DFT results

- α-SnO (space group P4/nmm, #129): rev-vdW-DF2 cell volume 71.66 Å³, number of formula units Z 2
- SrMgAsH (space group P3m1, #156): DFT-r2SCAN conventional cell volume (Z = 1) 81.48 Å³